Calculated properties

HSE06 run on rhombohedral In2GaNpBr6 (space group R3) finished: theoretical min. direct gap = 3.35 eV
HSE06 run on trigonal Mg2Ga2Se5 (space group P-3m1) finished: theoretical min. direct gap = 1.38 eV
HSE06 run on Ba2CoO4 (space group Cmcm) finished: theoretical min. direct gap = 3.14 eV
HSE06+D3 run on 4H-SnS2 (space group P63mc) finished: theoretical min. direct gap = 2.37 eV, ρ = 4.64 g/cm3, E_hull (compound itself excluded from the hull) = -81 meV per atom [lab value: SnS2 (CdI2 type, P-3m1): smallest direct gap = 2.88 eV (single crystal, forbidden direct transitions, optical absorption); SnS2 (berndtite, P-3m1): density = 4.5 g/cm³ (synthetic)]
HSE06 run on monoclinic Na2Ni(PO4)F (space group P2_1/c) finished: theoretical min. direct gap = 5.77 eV
HSE06 run on monoclinic GdYI6 (space group C2) finished: theoretical min. direct gap = 3.39 eV, theoretical E_g (with SOC) = 2.90 eV
HSE06 run on orthorhombic KNi4(PO4)3 (space group Pnnm) finished: theoretical min. direct gap = 4.77 eV
HSE06 run on trigonal FrEuMo2O8 (space group P-3m1) finished: theoretical min. direct gap = 3.81 eV
r2SCAN+U run on tetragonal Fe2O(O2)2 (space group I422) finished: theoretical min. direct gap = 2.34 eV
GW (G0W0 from r2SCAN) run on ilmenite-type MgMnO3 finished: theoretical min. direct gap = 3.82 eV, theoretical E_g (with SOC) = 3.69 eV, VBM splitting between the two spin channels = 0.79 eV, magnitude of the conduction-band-edge exchange splitting = 0.09 eV, quasiparticle renormalization factor Z at the VBM = 0.71, renormalisation factor Z at the conduction-band minimum = 0.70
HSE06 run on triclinic NaTl2TiCl6 (space group P-1) finished: theoretical min. direct gap = 2.82 eV, theoretical E_g (with SOC) = 2.62 eV
HSE06 run on monoclinic V3SeBr7 (space group Cm) finished: theoretical min. direct gap = 2.07 eV
r2SCAN+rVV10 run on CsLaMgTe3 (space group Cmcm) finished: theoretical min. direct gap = 2.32 eV, theoretical E_g (with SOC) = 1.98 eV
HSE06 run on tetragonal BaSr2In2O6 (space group I4/mmm) finished: theoretical min. direct gap = 2.86 eV, theoretical E_g (with SOC) = 2.11 eV
HSE06 run on trigonal AcNiIrO6 (space group P312) finished: theoretical min. direct gap = 1.71 eV
HSE06 run on NaGaGe2O6 pyroxene finished: theoretical min. direct gap = 5.00 eV, theoretical E_g (with SOC) = 4.83 eV, ρ = 4.81 g/cm3, E_hull (compound itself excluded from the hull) = 6 meV per atom
HSE06 run on orthorhombic CsMg2P3O10 (space group Pbcn) finished: theoretical min. direct gap = 6.85 eV, theoretical E_g (with SOC) = 6.85 eV
HSE06 run on triclinic Ba3Sb2O6 (space group P-1) finished: theoretical min. direct gap = 3.81 eV
HSE06 run on ZnC2O4N4H6 (space group Pc) finished: theoretical min. direct gap = 7.04 eV, theoretical E_g (with SOC) = 6.90 eV
HSE06 run on orthorhombic Al2SnS4 (space group Cccm) finished: theoretical min. direct gap = 2.65 eV, theoretical E_g (with SOC) = 2.57 eV, theoretical lowest direct energy gap with spin–orbit effects = 2.57 eV
r2SCAN run on AlF3 (space group Cmcm) finished: theoretical min. direct gap = 8.91 eV [lab value: AlF3 (R-3c): band gap = 11.0 eV (approximate value)]
r2SCAN+rVV10 run on Rb2SiS3 (space group C2/m) finished: theoretical min. direct gap = 3.29 eV
GW (G0W0 from r2SCAN) run on tetragonal SrB2C2 (space group I4/mcm) finished: theoretical min. direct gap = 1.46 eV, quasiparticle renormalization factor Z at the VBM = 0.74, renormalisation factor Z at the conduction-band minimum = 0.76, theoretical E_g (with SOC) = 0.91 eV, theoretical lowest direct energy gap with spin–orbit effects = 1.46 eV
HSE06 run on tetragonal RaNH (space group I4mm) finished: theoretical min. direct gap = 2.42 eV, theoretical E_g (with SOC) = 1.72 eV, theoretical lowest direct energy gap with spin–orbit effects = 2.34 eV